DFT results

- monoclinic Pd₂TeSe₃ (P2₁): SevenNet-l3i5 (machine-learned potential) unit-cell volume (12 atoms) 299.7 Å³
- cubic PdSn (P2₁3): GGA-PBEsol unit-cell volume 146.7 Å³, number of atoms in the cell 8
- rhombohedral PtSe (R3̄m): rev-vdW-DF2 unit-cell volume (hexagonal axes) 238.6 Å³, number of formula units Z 6
- cubic platinum (Fm3̄m): WC unit-cell volume (4 atoms) 60.74 Å³
- rhombohedral GeSi₂C₂ (R3m): GGA-PBEsol unit-cell volume (hexagonal axes, 30 atoms) 371.1 Å³
- trigonal SnZn₃O₄ (P3m1): MACE-MPA-0 (machine-learned potential) unit-cell volume (Z = 1) 110.6 Å³, volume per atom 13.82 Å³
- rhombohedral InAlO₃ (R3c): SevenNet-l3i5 (machine-learned potential) unit-cell volume (hexagonal axes) 316.8 Å³, number of formula units Z 6, volume per atom 10.56 Å³
- triclinic LaCu₃Mn₄O₁₂ (P1̄): r²SCAN unit-cell volume 195.8 Å³, number of atoms in the cell 20
- B19 MgCd: r²SCAN unit-cell volume 83.52 Å³, number of atoms in the cell 4
- PdAuAl2 (P4/mmm): TM unit-cell volume (Z = 1) 59.60 Å³
- Cs4Ti4Ge3O16 (R3m): r2SCAN+rVV10 unit-cell volume (hexagonal axes) 1472 Å³, number of atoms in the cell 81, volume per atom 18.17 Å³
- hexagonal LuSeF (P6₃/mmc): r²SCAN unit-cell volume (Z = 2) 104.9 Å³, volume per atom 17.49 Å³
- Mg2PbHg4Se7 (R3m): HSE unit-cell volume (hexagonal axes, Z = 3) 1254 Å³
- argyrodite-type Ag₇AsS₆: PBE+D3 unit-cell volume (56 atoms) 1119 Å³
- monoclinic In₅Al₃P₇As (Cm): GGA-PBEsol unit-cell volume (32 atoms) 758.5 Å³
- monoclinic KRuO₃ (P2₁/c): HSE unit-cell volume 403.7 Å³, number of atoms in the cell 20, volume per atom 20.19 Å³
- RbKCo2Se4 (C2): r2SCAN+rVV10 unit-cell volume 431.0 Å³, number of formula units Z 2, volume per atom 26.94 Å³
- tetragonal SrNbNO₂ (P4mm): optB88-vdW unit-cell volume 69.82 Å³, number of formula units Z 1
- YSc2In2N5 (C2/m): r²SCAN unit-cell volume (20 atoms) 250.7 Å³, volume per atom 12.54 Å³
- orthorhombic Zr₃As₂O₃ (Cmcm): r2SCAN+D3(BJ)-ATM unit-cell volume 586.7 Å³, number of atoms in the cell 32
- cubic MgK₂ZnF₆ (Fm3̄m): r²SCAN unit-cell volume 517.1 Å³, number of atoms in the cell 40
- rhombohedral BeZn₃Se₃Te (R3m): PET-MAD-S 1.6 (machine-learned potential) unit-cell volume (hexagonal axes) 546.8 Å³, number of atoms in the cell 24
- α-ThSi2-type calcium disilicide: r²SCAN unit-cell volume 245.4 Å³, number of atoms in the cell 12
- trigonal CoNiCu (P3m1): GGA-PBEsol unit-cell volume (Z = 1) 32.02 Å³